DFT results

crystal; space group; theory; result
HfGeS; P4/nmm; DFT (r2SCAN); "average phonon frequency ⟨ω⟩ 196 cm-1; first-moment Debye temperature 376 K; max. phononic bandgap width 0 cm-1; zero-point vibrational energy 36.4 meV atom⁻¹; specific isochoric heat capacity c_v at T = 298 K 0.243 J/(g K)"
Na2SrNpF8; I-4m2; DFT (r2SCAN); cell volume per atom 14.3 A^3/atom
stannite Ag2ZnSnS4(110)/defect chalcopyrite ZnAl2Te4(100) junction; -; r2SCAN+rVV10 with HSE06 band edges; "valence-band offset (Ag2ZnSnS4 minus ZnAl2Te4) 0.01 eV; conduction-band offset (Ag2ZnSnS4 minus ZnAl2Te4) -0.86 eV"
Ca4Fe9O17; P1; r2SCAN+U; a-axis electron effective mass 1.2 m0